Calculated properties

Q: What does DFT (PBEsol) give for magnesium metastannate (P21/m)?
A: The unit-cell volume (Z = 2) is 131.7 Å³.

Task: estimate the PET-OMat-S (machine-learned potential) result for Co4Fe3Si (I4/mmm).
Answer: unit-cell volume 180.8 Å³ and number of formula units Z 2

Q: What does PBEsol+D3(BJ) give for Br5ClK2S (I4mm)?
A: The unit-cell volume (Z = 2) is 482.1 Å³.

Q: What does MACE-MPA-0 (machine-learned potential) give for NiSe2Zn (R-3m)?
A: The unit-cell volume (hexagonal axes) is 210.8 Å³ and the number of atoms in the cell is 12.

Task: estimate the DFT (PBEsol) result for Bi2CuS4 (C2/m).
Answer: unit-cell volume 602.5 Å³ and number of atoms in the cell 28

Q: What does PET-OMat-S (machine-learned potential) give for CaO2 (I4/mmm)?
A: The unit-cell volume is 77.01 Å³ and the number of atoms in the cell is 6.

Task: estimate the r2SCAN+D4 result for Bi2Ge2Se3Te2 (P-3m1).
Answer: unit-cell volume 264.4 Å³ and number of formula units Z 1

Task: estimate the SevenNet-0 (machine-learned potential) result for CaCu5-type Co5Y.
Answer: unit-cell volume (6 atoms) 83.08 Å³

Q: What does DFT (r2SCAN) give for GaLa3O (P4/mmm)?
A: The unit-cell volume (5 atoms) is 122.0 Å³.

Q: What does DFT (r2SCAN) give for BaCo2O6Sr (P4/mmm)?
A: The unit-cell volume (10 atoms) is 115.3 Å³.

Q: What does DFT (PBEsol) give for TiSe (Pnma)?
A: The unit-cell volume is 134.7 Å³, the number of atoms in the cell is 8 and the volume per atom is 16.83 Å³.

Task: estimate the PET-MAD-S 1.6 (machine-learned potential) result for N2OTi2 (I4/mmm).
Answer: unit-cell volume (10 atoms) 141.5 Å³

Task: estimate the SCAN result for MgPdAgIn (F-43m).
Answer: unit-cell volume (16 atoms) 276.7 Å³

Q: What does PET-OMat-S (machine-learned potential) give for SrAuSb (P63/mmc)?
A: The unit-cell volume is 173.8 Å³, the number of atoms in the cell is 6 and the volume per atom is 28.96 Å³.

Task: estimate the PET-OMat-S (machine-learned potential) result for FeCo2NiB2 (Fmm2).
Answer: unit-cell volume 211.0 Å³ and number of formula units Z 4

Q: What does DFT (r2SCAN) give for La6Sn3O2 (C2/m)?
A: The unit-cell volume (22 atoms) is 722.5 Å³.

Task: estimate the hybrid DFT (HSE06) result for AlNb2V3 (R-3m).
Answer: unit-cell volume (hexagonal axes, Z = 3) 270.2 Å³

Task: estimate the optB88-vdW result for In3GaTeSe3 (P3m1).
Answer: unit-cell volume 247.9 Å³, number of atoms in the cell 8 and volume per atom 30.99 Å³

Task: estimate the DFT (PBEsol) result for Ni4O3Se (I-42m).
Answer: unit-cell volume 183.7 Å³ and number of atoms in the cell 16

Q: What does DFT (r2SCAN) give for NaSi5Ge (Cmc21)?
A: The unit-cell volume (Z = 4) is 545.4 Å³ and the volume per atom is 19.48 Å³.

Task: estimate the DFT (r2SCAN) result for Po3Y2 (R-3m).
Answer: unit-cell volume (hexagonal axes, Z = 3) 573.4 Å³ and volume per atom 38.23 Å³

Q: What does r2SCAN+rVV10 give for hexagonal zirconium monoxide?
A: The unit-cell volume (6 atoms) is 76.63 Å³.

Q: What does DFT (PBEsol) give for Al2AsInP2 (I-4m2)?
A: The unit-cell volume is 273.3 Å³, the number of formula units Z is 2 and the volume per atom is 22.78 Å³.

Task: estimate the rVV10 result for I6Mn2Pb (C2/m).
Answer: unit-cell volume 667.8 Å³, number of formula units Z 2 and volume per atom 37.10 Å³

Q: What does LAK give for BiP2S7Tl2 (C2/c)?
A: The unit-cell volume (Z = 8) is 2677 Å³ and the volume per atom is 27.89 Å³.

Task: estimate the DFT-LDA result for cubic HfO2 (Fm-3m).
Answer: unit-cell volume 124.2 Å³ and number of formula units Z 4

Q: What does DFT (r2SCAN) give for magnesium hexafluorozirconate (P42/m)?
A: The unit-cell volume (16 atoms) is 177.8 Å³.

Task: estimate the SCAN result for ScAl3C3 (Pnma).
Answer: unit-cell volume (28 atoms) 322.3 Å³

Task: estimate the MACE-MPA-0 (machine-learned potential) result for Al4CuIr5 (P4/mmm).
Answer: unit-cell volume (Z = 1) 135.4 Å³ and volume per atom 13.54 Å³

Task: estimate the DFT (PBEsol) result for PdPt3Sc4Zn2 (Cm).
Answer: unit-cell volume 352.7 Å³ and number of atoms in the cell 20

Task: estimate the r2SCAN+rVV10 result for As2SnSr (I4/mcm).
Answer: unit-cell volume 413.6 Å³ and number of atoms in the cell 16

Q: What does rVV10 give for C6H4S4 (P-1)?
A: The unit-cell volume is 791.7 Å³ and the number of atoms in the cell is 56.